{"compound": "SrTiAsF", "space_group": "#129", "method": "r2SCAN meta-GGA", "interband ε2 (0.5 eV)": 3.0, "interband ε2 (0.75 eV)": 4.0, "interband ε2 (1 eV)": 3.2, "interband ε2 (1.25 eV)": 2.8, "interband ε2 (1.5 eV)": 2.7, "interband ε2 (2 eV)": 6.4}
{"compound": "MgZn2-type ScRe2", "method": "r2SCAN meta-GGA", "states at the Fermi level [per eV per atom]": 0.66}
{"compound": "La2NiIr4Sb3", "space_group": "#115", "method": "r2SCAN meta-GGA", "formation energy [eV/atom]": -0.66}
{"compound": "PbCl2", "space_group": "#11", "system": "(100) biaxial strain, ε = +0.5%", "method": "GGA-PBEsol", "lowest optical phonon at the zone centre (negative if imaginary) [cm⁻¹]": 40.45}
{"compound": "K2NbSi6O15", "space_group": "#2", "method": "HSE06 hybrid DFT", "calculated least direct gap [eV]": 2.39}
{"compound": "BaSiSe3", "space_group": "#12", "method": "HSE06 hybrid DFT", "volume [Å³/atom]": 29.3}
{"compound": "BaYCo2O5", "space_group": "#123", "system": "neutral Ba monovacancy, 36-atom host supercell, chemical potentials taken from the elemental phases", "method": "GGA-PBEsol", "remark": "doubtful: two programs disagree under PBEsol", "formation energy [eV]": 5.03}
{"compound": "CaRhSn", "space_group": "P4/nmm", "method": "r2SCAN meta-GGA", "elastic constant (C11) [GPa]": 118, "elastic constant (C12) [GPa]": 43.2, "elastic constant (C13) [GPa]": 41.7, "elastic constant (C33) [GPa]": 96.6, "elastic constant (C44) [GPa]": 23.5, "elastic constant (C66) [GPa]": 54.6}
{"compound": "Li2CdGeSe2Te2", "space_group": "#42", "method": "SevenNet-0 (machine-learned potential)", "formation energy [eV/atom]": -0.65}
{"compound": "BaVMnP2", "space_group": "#22", "method": "MACE-MPA-0 (machine-learned potential)", "remark": "not the ground state", "bulk modulus [GPa]": 67}
{"compound": "Y5AgSe8", "space_group": "#216", "method": "r²SCAN+rVV10 and r²SCAN", "electron Frohlich coupling": 1.38, "electron polaron binding [meV]": 39, "electron polaron mass [m_e]": 0.71, "hole Frohlich coupling": 2.35, "hole polaron binding [meV]": 67, "hole polaron mass [m_e]": 3.1}
{"compound": "CdO", "space_group": "#156", "method": "r2SCAN meta-GGA", "remark": "doubtful: the gap is so narrow that the bands may be crossed or inverted", "calculated band gap [eV]": 0.12, "lab value": "CdO (rock-salt, Fm-3m): band gap = 0.8 eV (298 K, indirect)"}